Calculated properties

Crystal	Symmetry	Theory	Computed absorption onset relative to the band gap [eV]	Direct absorption onset at α = 10 μm⁻¹ [eV]	Absorption coefficient at 589 nm from direct transitions [per μm]	Photovoltaic efficiency limit of a 0.5 μm film from direct optical transitions [%]
orthorhombic K₃LaO₃	Imma, No. 74	r2SCAN shifted to the HSE06 gap	0.61	4.15	0.00	5.5